Calculated properties

Formula	Symmetry	Case	Theory	Remark	Result	experiment
O8P2W	C2/m, monoclinic	substitutional carbon impurity at the oxygen site (C_O), 8j site at (0.11, 0.26, 0.11)	r²SCAN+rVV10 with HSE06 band edges	further charges may be stable	transition level above valence band (+4/+2) 2.19 eV; transition level below conduction band (+4/+2) 1.40 eV; transition level above valence band (+2/+1) 2.22 eV; transition level below conduction band (+2/+1) 1.38 eV; transition level above valence band (+1/0) 2.33 eV; transition level below conduction band (+1/0) 1.27 eV	-
tilasite (AsCaFMgO4)	-	substitutional sulfur impurity at the fluorine site (S_F)	r²SCAN with HSE06 band edges	further charges may be stable	transition level above valence band (+3/+1) 2.43 eV; transition level below conduction band (+3/+1) 3.89 eV; transition level above valence band (+1/0) 3.02 eV; transition level below conduction band (+1/0) 3.30 eV; transition level above valence band (0/-1) 3.59 eV; transition level below conduction band (0/-1) 2.73 eV	-
diamond cubic Si	Fd-3m	interstitial C	DFT-HSE06	-	transition level above valence band (+1/0) 0.33 eV; transition level below conduction band (+1/0) 0.82 eV; transition level above valence band (0/-1) 1.01 eV; transition level below conduction band (0/-1) 0.13 eV	Si (Fd-3m): defect level above the valence band = 0.27 eV (for C, interstitial, donor, (+/0)), defect level below the conduction band = 0.9 eV (for C, donor (+/0), interstitial), defect level above the valence band = 1 eV (for C, acceptor (0/-), interstitial), defect level below the conduction band = 0.1 eV (for C, interstitial, acceptor, (0/-))
1:2 ordered perovskite barium magnesium tantalate	-	substitutional nitrogen impurity at the oxygen site (N_O), on the 3e position, fractional coordinates 0.5, 0, 0	DFT-HSE06	-	transition level above valence band (+2/0) 1.43 eV; transition level below conduction band (+2/0) 3.42 eV; transition level above valence band (0/-1) 1.82 eV; transition level below conduction band (0/-1) 3.04 eV	-